Calculated properties

We ran r²SCAN with HSE06 band edges on As on Si's site in K2NiF4-type Ca2SiO4 (I4/mmm) (in the growth that favours it most) and found that its defect formation energy at mid-gap is 1.24 eV.